niobium tetratelluride (NbTe₄) (P4/mcc, tetragonal); DFT-LDA; volume of the unit cell (Z = 2) 276.6 Å³; volume per atom 27.66 Å³
RbCaZnI5 (C2/c); r²SCAN+rVV10; unit cell volume 1352 Å³; number of atoms in the cell 32; volume per atom 42.25 Å³
BiF₈Na₅ (C2/m, monoclinic); r2SCAN meta-GGA; unit-cell volume (Z = 2) 435.7 Å³; volume per atom 15.56 Å³
BaInPdSn₂ (I4mm, tetragonal); MACE-MPA-0 (machine-learned potential); cell volume V (10 atoms) 279.6 Å³